formula  space group  system  method  remark  result  observed
CrSbS4  C2/m, no. 12  -  r2SCAN+rVV10  -  mean atomic volume 21.0 Å³ per atom  -
Ca2GaGe3  Cm  -  DFT-r2SCAN  -  average interband dielectric loss factor ε″ over the 800–2500 nm band 30  -
ScSbSe3  P21/m, no. 11  Sn(Sb), growth conditions giving the lowest defect formation energy  r2SCAN+rVV10 with HSE06 band edges  -  E_form (EF at midgap) -0.18 eV  -
BaPtZn2Ge  I4mm  -  DFT-r2SCAN  -  DOS(EF) (with SOC) 0.37 per eV per atom  -
Ag2PdSnF8 (100)  P-1, no. 2  outermost layer Ag, subsurface F  DFT-r2SCAN  -  γ_surf 0.35 J/m^2  -
C14 Laves phase ScRe2  -  -  PBEsol + spin-orbit coupling  -  energy below which phonons contribute half of the electrical resistivity at 77 K 16 meV  -
Mn2CrSbS6  I212121, no. 24  -  r2SCAN+rVV10  -  formation energy -0.76 eV/atom  -
NaScS2  P3m1, no. 156  -  DFT-r2SCAN  -  optical absorption threshold at 10 per micron 2.931 eV; R(589 nm) 21.23 %; 589 nm refractive index 2.709; imaginary refractive index (589 nm) 0.000; 193 nm refractive index 1.633; imaginary refractive index (193 nm) 1.719  -
Ca4GeP4  P42/nmc, no. 137  -  DFT-HSE06  -  computed minimum vertical gap between the valence and conduction bands 0.80 eV; computed band gap with SOC 0.79 eV  -
Y3InO  I4/mmm, no. 139  -  DFT-r2SCAN  -  width of the hyperbolic region 0.00 eV; average interband dielectric loss factor ε″ over the 800–2500 nm band 29  -
P63/mmc Ru(10-10) on F-43m InAs(110)  -  -  r2SCAN+rVV10  -  minimum distance across the interface d_min 2.38 Å; interface dipole Δ 0.658 eV  -
rhombohedral Bi2Te3(0001) on top of paraelectric BaAl2O4(0001)  -  -  r2SCAN+rVV10  -  interface separation energy 0.353 J/m^2; minimum distance across the interface d_min 3.04 Å; interface dipole Δ -0.322 eV  -
Ca2P2O7·H2O  P21/c, no. 14  -  DFT-r2SCAN  -  crystal density 2.78 g/cm^3; E_hull (compound itself excluded from the hull) 22 meV/atom; E_coh per atom 5.31 eV/atom  CaHPO4 (P-1): density = 2.89 g/cm³
MgGaAs  C2  -  DFT-r2SCAN  -  electron effective mass m* 0.32 m_e  -
Ca2GeO4  Ama2, no. 40  at the lattice parameters of Sr2GeO4  DFT (LDA)  -  electron effective mass m* 0.39 m_e  -
B5N4As  I-4, no. 82  -  PET-MAD-S 1.6+D3(BJ) (machine-learned potential)  -  elastic stiffness coefficient c44 317.0 GPa; Poisson's ratio (Voigt–Reuss–Hill average) 0.127; HV (empirical estimate) 41.73 GPa; longitudinal sound velocity vl (polycrystalline) 12.35 km/s; transverse acoustic velocity vT in polycrystalline form 8.068 km/s; Debye temperature from elastic constants 1361 K  -
Mo0.75W0.25S2 on GaS  -  -  r2SCAN+rVV10 with HSE06 band edges  this method failed a lab check: barrier for holes  valence band offset Ev(GaS) − Ev(Mo0.75W0.25S2) -0.674 eV  -
Fe7Sn7F34  C2/m, no. 12  at the lattice parameters of Fe7Pb7F34  DFT-r2SCAN  -  magnetization M 0.71 μB/atom  -
In2TeSe  Cm  -  G0W0 with spin-orbit coupling  -  computed Eg 1.09 eV  -
W2CoIrNi2Si6  Fmm2, no. 42  -  DFT-HSE06  -  mean atomic volume 14.1 Å³ per atom  -
Sr3Mn2MoO9  P-3m1  -  r2SCAN+U  -  normalized volume derivative of the magnetic moment, (V/M)(dM/dV) 0.29; bulk modulus of elasticity 157 GPa  -
AlSnSbO6  P-31c, no. 163  Mg(Al), growth conditions giving the lowest defect formation energy  r2SCAN with HSE06 band edges  further charges may be stable  formation energy at the VBM for charge state 0 2.25 eV; formation energy at the VBM for charge state -1 3.53 eV  -
Mg2HfPd9  P4/mmm, no. 123  neutral V(Pd) (site 2 of 4), 48-site supercell  DFT-r2SCAN  -  DOS within ~0.4 eV of EF 0.711 states/eV per atom  -
SrCuGa4  Cmcm  -  DFT-r2SCAN  -  imaginary dielectric function ε2 (interband only) at 3 eV 11; imaginary dielectric function ε2 (interband only) at 5 eV 4.4  -